Computed values

TaIr₃Ga₂ intermetallic (space group P4/mmm, no. 123), iridium-193 Mössbauer spectra / r2SCAN / mean isomer shift against Ir metal -0.32 mm/s
MnFeIr₆ intermetallic (space group P4/mmm, no. 123), iridium-193 Mössbauer spectra / r2SCAN / mean isomer shift against Ir metal 0.41 mm/s
Y₅NiIr₄ intermetallic (space group P4/mmm, no. 123), iridium-193 Mössbauer spectra / r2SCAN / mean isomer shift against Ir metal 1.38 mm/s
MnCoIr₂ intermetallic (space group I4̄m2, no. 119), iridium-193 Mössbauer spectra / r2SCAN / mean isomer shift against Ir metal 0.67 mm/s